First-principles data

orthorhombic cadmium aluminum selenide in Amm2 was studied in HSEsol, where its net magnetic moment equals 0.00 μB per formula unit.

CaAgCu2F8 in I-4 was studied in r²SCAN, where its total spin moment per formula unit equals 1.00 μB.